Computed values

compound	space group	functional	effective mass of electrons [m_0]
Mn1 O3 Sn1	#167	r2SCAN+U	0.28